compound; symmetry; functional; remark; ΔEf [eV per atom]; experiment
monoclinic Sr4CaYCu4Co2O14; C2/m, monoclinic; r2SCAN+U; -; -2.1; -
orthorhombic La3Pd4Zn4; Immm, orthorhombic; r2SCAN; -; -0.7; -
orthorhombic SrZnO2; Pna21, orthorhombic; optPBE-vdW; doubtful: it includes the strain energy of another functional's geometry; -2.2; -
orthorhombic TaRh6Al5; Cmmm, orthorhombic; HSE06; doubtful: it includes the strain energy of another functional's geometry; -1.2; -
tetragonal CaPd7Te2; I4/mmm, tetragonal; r2SCAN; -; -0.4; -
Na2LiTiF6; P21/c; r2SCAN+U; -; -3.3; -
tetragonal Zr2Pd9Ga; P4/mmm, tetragonal; r2SCAN; -; -0.7; -
tetragonal Sc2Pd11AuIn2; I4/mmm, tetragonal; r2SCAN; doubtful: it includes the strain energy of another functional's geometry; -0.7; -
vacancy-ordered double perovskite Cs2HfBr6; Fm-3m; r2SCAN+rVV10; -; -1.9; formation enthalpy = -1793 kJ/mol (298 K)
Ga2TeSe; R-3m; PBEsol; -; -0.3; -
orthorhombic CuCoGeS4; Imma, orthorhombic; r2SCAN; -; -0.5; -
triclinic CuMoO4; P-1, triclinic; r2SCAN+U; -; -1.5; formation enthalpy = -226.6 kcal/mol, or -1.638 eV/atom
Rb2AgCu2F7; I4/mmm; r2SCAN+U; -; -2.1; -
tetragonal MnNi4Ge6; I-42m, tetragonal; WC; doubtful: it includes the strain energy of another functional's geometry; -0.1; -
monoclinic Cs2KInBrCl3; Pm, monoclinic; revTPSS; doubtful: it includes the strain energy of another functional's geometry; -1.6; -
tetragonal Sr4PbSe5; I4/m, tetragonal; r2SCAN+SOC; doubtful: it includes the strain energy of another functional's geometry; -2.0; -